Cu₃VSe₄ (110) [P4̄3m] covered by BeTe (110) [F4̄3m]; r2SCAN+rVV10 with HSE06 band edges; valence offset (film less substrate) 0.157 eV; conduction offset (film less substrate) 0.844 eV
CdS (111)A [F4̄3m] covered by GaAs (111)B [F4̄3m], coincidence cell 3; HSE06 hybrid DFT (remark: not checked against measurements); valence offset (film less substrate) 1.72 eV; conduction offset (film less substrate) 0.95 eV
CdSe (110) [F4̄3m] covered by AgAlTe₂ (110) [I4̄2d]; r2SCAN+rVV10 with HSE06 band edges (remark: not checked against measurements); valence offset (film less substrate) 0.70 eV; conduction offset (film less substrate) 1.27 eV
ZrS₃ (001) [P2₁/m] covered by Ge₂Sb₂Te₅ (0001) [P3̄m1]; r2SCAN+rVV10 with HSE06 band edges; valence offset (film less substrate) 1.74 eV; conduction offset (film less substrate) 0.11 eV
LaCrO₃ (001) [Pnma] covered by GaP (110) [F4̄3m]; r2SCAN+rVV10 with HSE06 band edges; valence offset (film less substrate) 1.98 eV; conduction offset (film less substrate) -0.22 eV
Si (100) [Fd3̄m] covered by KSmS₂ (101̄4) [R3̄m]; r2SCAN+rVV10 with HSE06 band edges (remark: 4f levels left out); valence offset (film less substrate) -1.53 eV; conduction offset (film less substrate) 0.442 eV
PbTe (100) [Fm3̄m] covered by BaS (100) [Fm3̄m]; r2SCAN+rVV10 with HSE06 band edges; valence offset (film less substrate) -1.87 eV
P21/m ZrS3(001) on F-43m ZnTe(110); r2SCAN+rVV10 with HSE06 band edges; valence offset (film less substrate) -1.09 eV; conduction offset (film less substrate) -1.16 eV